Calculations on Cl1 I1 Li2 (P4/mmm) with SCAN (remark: doubtful: it includes the strain energy of another functional's geometry) yield a ΔE_mix vs. Fm-3m LiCl and Fm-3m LiI of 84.73 meV/atom.